First-principles data

Within r2SCAN+rVV10, NdK3P2S8 (P2_1/c) is found to have an electron density of states mass of 2.7 m_e, an effective density of conduction states at 300 K of 1.1e+20 per cm³, a distance to the next conduction band of 0.00 eV, a hole mass of 1.4 m_e, a hole density of states mass of 3.3 m_e and an effective density of valence states at 300 K of 1.5e+20 per cm³.

Within HSE06, AuZnSr4 (P4/mmm) is found to have a density of states within about 0.2 eV of the Fermi level of 1.177 states/eV per atom, an elastic constant C11 of 20.23 GPa, an elastic constant C12 of 25.56 GPa, an elastic constant C13 of 8.92 GPa, an elastic constant C33 of 34.50 GPa and an elastic constant C44 of -3.24 GPa.

Valence-band holes in low quartz (silica) was studied in HSE06 + spin-orbit coupling, where its highest power factor over relaxation time (300 K) equals 28 ×10¹⁰ W/(m K² s), its highest power factor over relaxation time (600 K) equals 32 ×10¹⁰ W/(m K² s) and its highest power factor over relaxation time (900 K) equals 33 ×10¹⁰ W/(m K² s).

Al2MnTe4 (I-42m) was studied in r2SCAN+rVV10, where its gap slope with pressure equals -66.6 meV/GPa, its calculated gap slope with log volume equals 2.28 eV, its calculated least direct gap slope with log volume equals -0.79 eV, its log moment slope with log volume equals 0.06 and its hydrostatic bulk modulus equals 34.2 GPa.

Al2CaSrSi2 (P-3m1) was studied in r²SCAN, where its mean interband ε2 from 800 to 2500 nm equals 9.5.

MnMgF6 (R-3) was studied in HSE06, where its calculated least direct gap equals 5.19 eV.

Within evGW0@r2SCAN, Zn5HgMg2S8 (P3m1) is found to have a calculated band gap of 2.4 eV.

Within r2SCAN+rVV10, monoclinic La2Si2O7 (001) with an orthorhombic GeS (100) overlayer is found to have a work of separation of 0.602 J/m², a shortest distance across of 1.96 Å and an interface dipole of 1.39 eV.

CoNiZnF6 (P-31c) was studied in r2SCAN+U, where its field gradient Vzz (Zn) equals 1.28 ×10²¹ V/m², its field gradient's asymmetry (Zn) equals 0.00, its quadrupole coupling size (Zn) equals 3.77 MHz, its highest NQR line (Zn) equals 1.13 MHz, its field gradient Vzz (Ni) equals -0.152 ×10²¹ V/m² and its field gradient's asymmetry (Ni) equals 0.00.

Within r²SCAN, Zr8Cu (I4/mmm) is found to have a volume of 22 Å³ per atom.

GaKTe2 (I4/mcm) was studied in r²SCAN, where its magnetic moment equals 0.0 μB per atom.

Within r²SCAN, MgZr5 (P-62m) is found to have a states at the Fermi level per eV per atom of its element (Zr 4d) of 0.79.